DFT results

We ran r²SCAN on Ti4NiPd [P4/mmm] and found that its unit-cell volume is 91.15 Å³, its number of formula units Z is 1 and its volume per atom is 15.19 Å³.